We ran DFT-r2SCAN on rhombohedral Cu₃NbSeS₃ (R3m, rhombohedral) (remark: signs depend on the cell's orientation) and found that its ions' part of the Pockels coefficient (r33) is 0.07 pm/V, its ions' part of the Pockels coefficient (r13) is -0.02 pm/V, its ions' part of the Pockels coefficient (r51) is -0.08 pm/V and its ions' part of the Pockels coefficient (r22) is -0.07 pm/V.